DFT results

CaFe3O(PO4)3 in P21/m, at 300 K; r2SCAN+U; phonon frequency below which 50% of the heat is carried for a grain size of 100 nm 74 cm-1; phonon frequency below which 90% of the heat is carried for a grain size of 100 nm 223 cm-1
chromium(II,III) oxide in #141; r2SCAN+U; volume scaling exponent of the magnetic moment 0.17; modulus of hydrostatic compression 154 GPa
monoclinic hafnia, Sr dopant on a Hf site neighboring a Sr dopant on a Hf site (SrHf–SrHf); r²SCAN (remark: the host may rearrange around Sr_Hf–Sr_Hf(-2)); transition level (−2/−4) above E_v 1.35 eV
Gd3Pd4 in #148; r²SCAN; G 23 GPa; Young modulus 65 GPa
Pm-3m ScPd3(100)/Ima2 Ba2In2O5(100) interface; r2SCAN+rVV10; minimum interfacial distance 1.87 Å; interfacial dipole 0.39 eV
YNi3B2 in #191, in the unit cell of YRh3B2; GGA-PBEsol; computed band-gap energy 0.00 eV
LaHfSb in #139; r2SCAN+rVV10; plasma frequency ω_p 2.62 eV; root mean square (RMS) electron velocity on the Fermi surface 3.16 ×10⁵ m/s; interconnect figure of merit ρλ 25.1 ×10⁻¹⁶ Ω m²; plasma frequency along the direction where it is lowest 1.32 eV; largest principal value of ω_p 3.07 eV; ρλ product along the best axis 18.7 ×10⁻¹⁶ Ω m²
GeSe3 in #11; r2SCAN+rVV10; V/N 24.7 Å³ per atom
Ca3Ag2Ga in P4/mmm; r²SCAN; bulk modulus B 41 GPa
La4SbNSe2 in #63; r2SCAN+rVV10; mean net atomic charge of La from Bader analysis 1.61 e; mean net atomic charge of Sb from Bader analysis -1.78 e; mean net atomic charge of N from Bader analysis -1.69 e; mean net atomic charge of Se from Bader analysis -1.49 e
L12 Ni3Ge in #221; MS-PBEl; V/N 11.0 Å³ per atom
La3Ni8Cu in #160; r²SCAN; Cu-site V_zz -1.38 ×10²¹ V/m²; EFG asymmetry parameter η at the Cu site 0.00; magnitude of the Cu quadrupole coupling constant 7.32 MHz; max. NQR freq. (Cu) 3.66 MHz